Formula & Space group & Case & Functional & Result \\
\hline
Sn$_{3}$Te$_{2}$Se & Pnma & temperature: 900, bands: hse06, carriers: electrons, doping: 19 & strained cells' stresses (r2SCAN+rVV10) & longitudinal elastic modulus (AMSET input) 48 GPa \\
monoclinic HfO$_{2}$ & - & interstitial Cu atom paired with a Mg atom occupying a Hf lattice site (Cu$_{\mathrm{i}}$–Mg$_{\mathrm{Hf}}$) & r2SCAN & metastable (-1/-2) CTL above the VBM 4.70 eV; metastable (-2/-3) CTL above the VBM 4.24 eV \\
YPtIn6 & P4/mmm & - & r2SCAN & shortest In–In distance 2.71 Å; distance between the nearest platinum and indium atoms 2.76 Å; distance between the nearest yttrium and indium atoms 3.47 Å \\
Gd$_{2}$Mn$_{2}$Ni$_{5}$Cu$_{3}$ & Cmcm & - & phonons alone in PBEsol, with the spins held in order, at 300 K & phonon-limited electrical resistivity at 300 K 26.47 micro-ohm cm; phonon-limited electron MFP at 300 K 11.0 nm \\